r2SCAN predicts that monoclinic Ga₃Nb₂Ta₄C₃ (space group C2/c, No. 15) has a ρλ product along the least favorable axis of 35.4 ×10⁻¹⁶ Ω m². r2SCAN predicts that BiHgF5 (space group C2/c) has an E_form of -2.11 eV per atom. HSE06 predicts that a Cr-on-Sn substitution (CrSn) in orthorhombic SnMg₂S₄ (space group Pnma, No. 62) has an ε(−/2−) − Ev of 2.82 eV, an Ec − ε(−/2−) of 0.42 eV, an ε(2−/4−) − Ev of 3.15 eV and an Ec − ε(2−/4−) of 0.09 eV. HSE06 predicts that monoclinic Li₃AtBr₂ (space group Cc, No. 9) has a computed Eg^dir of 4.67 eV, a computed Eg^SOC of 4.00 eV and a computed Eg^dir (with SOC) of 4.00 eV. r2SCAN predicts that YRhCu4 (space group Cmmm) has a volume of 14.8 A^3/atom. r²SCAN+U predicts that orthorhombic PtCoAgO₄ (space group Imma, No. 74) has a 2p-projected electron count per O site in the occupied bands of 4.9 and a centre of gravity of the occupied O 2p states with respect to the top of the valence band of -4.51 eV. r2SCAN gives ErMg2 (space group P63/mmc) a 5d-projected electron count per Er site in the occupied bands of 2.4 and a normalized first moment of the occupied Er 5d projected density of states about EF of -1.22 eV. r2SCAN gives orthorhombic In₃Ni₅Ge₂ (space group Cmcm, No. 63) an orbital-resolved DOS at EF for Ni 3d (eV⁻¹ per Ni atom) of 0.49, an orbital-resolved DOS at EF for In 5s (eV⁻¹ per In atom) of 0.044, an orbital-resolved DOS at EF for In 5p (eV⁻¹ per In atom) of 0.20, an orbital-resolved DOS at EF for Ge 4s (eV⁻¹ per Ge atom) of 0.044 and an orbital-resolved DOS at EF for Ge 4p (eV⁻¹ per Ge atom) of 0.24. r2SCAN predicts that the trigonal ThNa₂F₆(101̄0) surface (space group P321, No. 150) (terminated by F over Na) has a scalar surface stress ½ Tr f (positive if tensile) of 0.4 N/m. r2SCAN predicts that a neutral Li vacancy in LiNi2IO6 (space group R3) (40-atom cell, from the pure elements) has an E_f of 4.74 eV. r²SCAN+rVV10 predicts that amorphous Al54Hf26Si12La8 oxide (remark: a learned potential made the glass; this method failed its lab check; its conductivities tend to be low) has a vibrational thermal conductivity at 600 K in the Allen–Feldman model of 1.08 W/m-K. r²SCAN+rVV10 with HSE06 band edges gives a WS₂/Cu₂WS₄ heterobilayer a CBM of WS₂ relative to Cu₂WS₄ of 0.050 eV. r2SCAN predicts that Si hopping between interstitial positions in GaN (wurtzite, q = +2) (remark: In r2SCAN a form with the displaced host atom further from the guest, or the host further rearranged, lies up to 0.3 eV below the lowest compact form; this method missed its lab check) has an E_mig (within the (0 0 1) plane) of 1.25 eV. r²SCAN+rVV10 with HSE06 band edges predicts that a F-on-Se substitution (FSe) in hexagonal W₃Te₂Se₄ (space group P6̄m2, No. 187) (site 2g at 0 0 0.41, in the growth that favours it most) has a defect formation energy with EF halfway between the VBM and CBM of 2.09 eV. r²SCAN+rVV10 predicts that monoclinic C₁₀H₈CaF₄O₆ (space group C2/c, No. 15) has a 1s-projected electron count per H site in the occupied bands of 0.7, a centre of gravity of the occupied H 1s states with respect to the top of the valence band of -5.71 eV, a 2p-projected electron count per C site in the occupied bands of 2.4, a centre of gravity of the occupied C 2p states with respect to the top of the valence band of -5.32 eV, a 2p-projected electron count per O site in the occupied bands of 4.8 and a centre of gravity of the occupied O 2p states with respect to the top of the valence band of -3.06 eV. r2SCAN predicts that hexagonal InCoLa₃S₇ (space group P6₃, No. 173) has an avg. Bader charge (La) of 1.96 e, an avg. Bader charge (Co) of 0.95 e, an avg. Bader charge (In) of 1.32 e and an avg. Bader charge (S) of -1.16 e.